First-principles data

According to DFT-HSE06, WNb4 [I4/m] has a volume of the unit cell of 173.6 Å³, a number of atoms in the cell of 10 and a volume per atom of 17.36 Å³. At the PET-OMat-S (machine-learned potential) level, Ni3AuAl2 [P6/mmm] shows a volume of the unit cell of 88.70 Å³, a number of formula units Z of 1 and a volume per atom of 14.78 Å³. According to HSE06+D3(BJ), ScBr2Cl [P1] has a volume of the unit cell (Z = 2) of 222.7 Å³. At the DFT-r2SCAN level, YSc3GaN5 [R3m] shows a volume of the unit cell (hexagonal axes, 30 atoms) of 348.2 Å³.